Calculated properties

With r2SCAN meta-GGA, we obtain for half-Heusler HfCoBi in F-43m (remark: without LO-TO splitting) a highest-frequency Γ mode without LO–TO splitting of 219 cm^-1.